Simulation summary

Q: What does DFT-r2SCAN give for In3Al3AsSb5 [Pmm2]?
A: The unit-cell volume is 371.8 Å³ and the number of atoms in the cell is 12.

Task: estimate the r²SCAN+rVV10 result for As2TeSe2 [C2/m].
Answer: cell volume (20 atoms) 521.4 Å³ and volume per atom 26.07 Å³

Task: estimate the DFT-r2SCAN result for Co21Ge2B6 [Fm-3m].
Answer: cell volume V 1119 Å³ and number of formula units Z 4

Task: estimate the DFT-PBE result for 2H-silver gallium oxide [P6_3/mmc].
Answer: volume of the unit cell (8 atoms) 100.1 Å³